When a F atom occupying a Se lattice site in ZnIn2TeSe3 (P1, no. 1) (site 1a at 0.65 0.62 0.75, in the growth that favours it most) is calculated with r2SCAN+rVV10 with HSE06 band edges, the formation energy with Fermi level at valence band top (charge +1) is 0.34 eV, the formation energy with Fermi level at valence band top (charge -1) is 2.38 eV and the formation energy with Fermi level at valence band top (charge -2) is 4.69 eV.

When NaGaCl3 (P21/c, no. 14) is calculated with r2SCAN+rVV10, the energy above hull is 17 meV/atom, the cohesive energy is 3.26 eV/atom and the density is 2.53 g/cm³.

We ran r2SCAN+rVV10 on BaB2Se4 (Cc, no. 9) and found that its elastic constant (C44) is 23.2 GPa, its elastic constant (C55) is 22.7 GPa, its elastic constant (C66) is 16.8 GPa, its elastic constant (C15) is -9.7 GPa, its elastic constant (C25) is -2.0 GPa and its elastic constant (C35) is -23.6 GPa.

When Cs2VF6 (Cmcm, no. 63) is calculated with r2SCAN+U, the formation energy is -3.18 eV/atom.

When YRu2NiGa4 (R-3m, no. 166) is calculated with r²SCAN, the density is 8.234 g/cm³, the mean distance to the nearest neighbour is 2.567 Å, the lattice constant a is 4.171 Å, the lattice constant c is 25.25 Å and the mean distance from the Ru site to its 10 nearest neighbours is 2.655 Å.

We ran r²SCAN on amorphous SiO2/largely crystalline HfO2 with an oxide layer of 50% Ag and 50% Y, at 10.9×10¹⁴ cations/cm² (remark: a learned potential made the glass; this method failed its lab check) and found that its threshold shift is -1.019 V, its added thickness is 3.376 Å and its energy per cation from its crystalline oxide is 0.023 eV.

We ran PBEsol on AgInSe2O8 (C2/m, no. 12) (remark: without LO-TO splitting) and found that its highest zone-center phonon frequency is 897 cm-1.

When yellow-phase RbPbI3 is calculated with r2SCAN+rVV10, the rms displacement along one axis at 0 K (Rb) is 0.062 Å, the rms displacement along one axis at 0 K (Pb) is 0.042 Å and the rms displacement along one axis at 0 K (I) is 0.051 Å.

We ran r²SCAN on a neutral N monovacancy in HfZr4N4 (I4/m, no. 87) (N-rich) and found that its formation energy is 3.83 eV.

When GaAl3O6 (R-3, no. 148) is calculated with r²SCAN, the thermal pressure at 300 K (a) is 4.3 MPa/K, the thermal pressure at 300 K (b) is 4.3 MPa/K and the thermal pressure at 300 K (c) is 4.4 MPa/K.

We ran r2SCAN+rVV10 on 58.7In2O3-33.3HfO2-7.9SnO2 glass (mol%) (remark: a learned potential made the glass) and found that its density is 7.39 g/cm³.

We ran r2SCAN+U on MnAuO3 (P21/m) (at 300 K) and found that its median free path (heat carriers) is 75 nm, its median speed (heat carriers) is 2.8 km/s and its median lifetime (heat carriers) is 26 ps.

We ran r2SCAN+rVV10 on NiAl(110) in contact with polar orthorhombic hafnia-type ZrO2(210) and found that its spacing is 1.82 Å.

We ran mBEEF on Lu2AsO2 (I4/mmm, no. 139) (remark: doubtful: it includes the strain energy of another functional's geometry) and found that its formation energy is -2.79 eV/atom.

We ran r²SCAN on Al2CO (R-3m) and found that its static dielectric constant is 14.5.

We ran r2SCANh on PtGe15O32 (C2, no. 5) and found that its volume is 9.1 Å³/atom.

When BiSe2 (C2/m, no. 12) (at 300 K) is calculated with r2SCAN+rVV10, the lattice thermal conductivity within one 100 nm grain (a) is 0.80 W/(m K), the lattice thermal conductivity within one 100 nm grain (b) is 2.5 W/(m K) and the lattice thermal conductivity within one 100 nm grain (c) is 0.87 W/(m K).

When Zr3Fe8Ga (R3m) is calculated with r²SCAN, the bulk modulus is 141 GPa.

We ran SG4 on Pb5S2Se2Te (R3m) and found that its calculated smallest direct gap is 0.268 eV.

When CsPbBrCl2 (P4/mbm, no. 127) is calculated with r2SCAN+rVV10, the quadrupole coupling size (Cl) is 15.5 MHz and the highest NQR line (Cl) is 7.78 MHz.

When electrons as charge carriers in CaNb2O4 (Pbcm, no. 57) is calculated with HSE06+SOC, the highest power factor over relaxation time (300 K) is 15 ×10¹⁰ W/(m K² s), the highest power factor over relaxation time (600 K) is 31 ×10¹⁰ W/(m K² s) and the highest power factor over relaxation time (900 K) is 45 ×10¹⁰ W/(m K² s).

When Mn5As4 (I4/m, no. 87) is calculated with r²SCAN, the states at the Fermi level is 0.52 per eV per atom.

We ran r²SCAN on In2Si2O7 (Fd-3m) and found that its calculated least direct gap is 3.16 eV.

When K2PbCl4 (Pbam, no. 55) is calculated with r2SCAN shifted to the HSE06 gap+SOC, the onset of direct absorption at 1 per μm is 4.15 eV, the calculated onset above band gap is 0.39 eV, the onset of direct absorption at 10 per μm is 4.35 eV, the direct absorption at 589 nm is 0.00 per μm and the efficiency of an ideal solar cell 0.5 μm thick by direct absorption is 0.0 %.